Calculated properties

sodium niobium sulfide NaNbS2 in P63/mmc by r²SCAN with spin–orbit coupling (remark: The undoped crystal's own electrons and holes change the coefficient by 10 μV/K or more up to 10¹⁹ per cm³ at 900 K, and the second set's often at heavier doping and lower temperature too. Those values hang on the gap, and on giving electrons and holes the same relaxation time. r2SCAN usually makes a gap too narrow. HSE06 gives these bands a gap of 1.12 eV) => undoped electrical conductivity over relaxation time at 600 K 0.0037 ×10¹⁸ per Ω m s, undoped electrical conductivity over relaxation time at 900 K 0.085 ×10¹⁸ per Ω m s
intermetallic Pt3Ni in P4/mmm, [001] axis strained uniaxially by +1.6% by r2SCAN => net spin moment 0.50 Bohr magnetons per atom
CaTa2O(P4O13)(P2O7) in C2/m, Cl on O's site, site 4i at 0.28 0 0.46 by r²SCAN with HSE06 band edges (remark: further charges may be stable) => full width at half maximum of the emission band at 300 K for hole capture at charge 0 0.77 eV
half-Heusler ScPtSb, valence-band holes by HSE06 with spin–orbit coupling => thermopower S with 1e+18 carriers/cm³ at 300 K 407 μV K⁻¹, thermopower S with 1e+19 carriers/cm³ at 300 K 217 μV K⁻¹, thermopower S with 1e+20 carriers/cm³ at 300 K 75 μV K⁻¹